r2SCAN gives orthorhombic IrZr3S (Cmcm) a conventional cell volume of 395.4 Å³, a number of atoms in the cell of 20 and a volume per atom of 19.77 Å³.